* Lu4Hf3O12 in P-1: r2SCAN meta-GGA temperature coefficient of the conduction band edge at 300 K (fixed lattice) -0.49 meV/K, CBM ZPR (fixed lattice) -267 meV, fixed-lattice ΔE_CBM(300 K) -351 meV
* AlIn3Sb4 in #121: r2SCAN meta-GGA temperature derivative of the valence band maximum energy at 300 K without thermal expansion 0.14 meV/K, zero-point shift ΔE_VBM without lattice expansion 14 meV, VB edge energy shift ΔE_v at 300 K excluding lattice expansion 47 meV